{"formula": "HfTiCN", "sg": "I41md", "xc": "DFT-PBEsol", "E_form [eV atom⁻¹]": -1.44}
{"formula": "Ba2MgP2", "sg": "Cmc21", "xc": "r²SCAN and r²SCAN+rVV10", "remark": "signs depend on the cell's orientation", "r33 Pockels coefficient [pm/V]": -4.53, "r42 Pockels coefficient [pm/V]": 2.31, "r23 Pockels coefficient [pm/V]": 2.29, "r13 Pockels coefficient [pm/V]": 1.64, "r51 Pockels coefficient [pm/V]": 1.41}